Simulation summary

compound	space group	theory	result
SnIn	P4/mmm	DFT (LDA)	volume of the conventional unit cell 50.26 Å³; number of formula units Z 1
AlCuMg$_{4}$	I422	DFT-r2SCAN	cell volume (Z = 2) 231.5 Å³